| Crystal | Symmetry | System | experiment | Functional | Remark | Result |
|---|---|---|---|---|---|---|
| AcB12H12 | P31c, #159 | - | - | r²SCAN | - | total magnetic moment per atom 0.04 μ_B/atom |
| Cs2LiAlCl6 | Fm-3m, #225 | at 1 GPa | - | r²SCAN | - | calculated smallest direct gap 4.753 eV |
| zinc blende cobalt monoselenide | - | - | CoSe (P63/mmc): formation enthalpy -0.317 eV/atom (298 K) | r²SCAN | - | E_form -0.30 eV per atom |
| Sc6O | P-31m, #162 | (11-20) surface plane | - | r²SCAN+rVV10 | - | surface formation energy 1.45 J/m² |
| Pb7SnS6Se2 | P2/m, #10 | +1.5% (100) biaxial strain | - | TM | doubtful: the gap is so narrow that the bands may be crossed or inverted | calculated smallest direct gap 0.141 eV |
| gadolinium sesquioxide | - | thin film exposing the (11-20) face, approximately 7 Å thick | - | GGA-PBEsol | - | total magnetic moment per atom 2.80 μ_B/atom |
| SrCaNi4Ge2 | P-6m2, #187 | - | - | r²SCAN | - | shear modulus G 38.1 GPa; elastic modulus 98.9 GPa; Poisson's ratio (μ) 0.30; ρ_calc 5.78 g/cc; incompressibility K 76.2 GPa; universal anisotropy index A^U 2.6 |
| AgSnAsSe3 | P21/m | - | - | r²SCAN+rVV10 | - | unsigned quadrupole coupling constant (QCC) of As 55.4 MHz; highest pure quadrupole resonance frequency of arsenic 27.9 MHz |
| MgZr3Pd12 | P4/mmm | - | - | optB86b-vdW | - | D(E) averaged from about 0.4 eV below to about 0.4 eV above EF 0.400 states/eV per atom |
| Zr4AgAuC2 | Amm2, #38 | - | - | r²SCAN | - | shear modulus G 61.8 GPa; elastic modulus 163 GPa; Poisson's ratio (μ) 0.32; ρ_calc 8.61 g/cc; incompressibility K 152 GPa; universal anisotropy index A^U 1.2 |
| Fe4Rh5Au | P4/mmm, #123 | - | - | r²SCAN | - | ρ × λ (worst axis) 27.8 ×10⁻¹⁶ Ω m²; current spin polarization 62 % |
| Pr7Pt3 | P63mc, #186 | - | - | r²SCAN | - | plasma energy ħω_p 1.8 eV; root-mean-square Fermi velocity 0.21 ×10⁶ m/s; Allen–Dynes logarithmically averaged phonon energy 7.6 meV; α²F(ω)/ω-weighted RMS phonon energy 9.0 meV; electron-phonon coupling constant λ times mean square phonon energy 52 meV²; phonon energy at 50% of the integrated e-ph coupling strength λ 7.7 meV |
| La2Ir3Si5 | Ibam, #72 | - | - | r²SCAN | - | L* 70; CIE 1976 a* coordinate 2; CIELAB yellow-blue coordinate b* -2; metric chroma C*ab 3 |
| LaNi2Al3 | P6/mmm, #191 | - | - | PET-OMAD-S (machine-learned potential) | - | isotropic shear modulus μ (Hill approximation) 55.36 GPa; E_Hill 140.0 GPa; C11 158.4 GPa; C12 50.34 GPa; C13 74.68 GPa; C33 183.4 GPa |
| BaPt3In4 | P4/mmm, #123 | - | - | r²SCAN | - | first-neighbor distance r(Pt–Pt) 2.72 Å; nearest-neighbour Pt–In distance 2.76 Å; nearest-neighbour Ba–Pt distance 3.50 Å |
| TaCu5 | P4/mmm, #123 | - | - | r²SCAN | - | first-neighbor distance r(Cu–Cu) 2.48 Å; first-neighbor distance r(Ta–Ta) 2.74 Å |